[Boltzmann equation in r2SCAN+U] BaFe2(P2O7)F2 (space group Pmmn): share of the lattice thermal conductivity that is tunnelling between modes at 300 K by the Boltzmann equation in r2SCAN+U = 22.51 %, mean width of the phonons, as a share of their frequency, in r2SCAN+U at 300 K = 5.0 %
[Boltzmann equation in r2SCAN+U] ordered Cd0.5Zn1.5Ni2PdPtO8 (space group Pmm2): share of the lattice thermal conductivity that is tunnelling between modes at 300 K by the Boltzmann equation in r2SCAN+U = 2.07 %, mean width of the phonons, as a share of their frequency, at 300 K by the Boltzmann equation in r2SCAN+U = 0.95 %